Computed values

compound; space group; theory; cell volume V (4 atoms) [Å³]
magnesium zinc oxide MgZnO2; P-4m2, #115; LDA; 45.81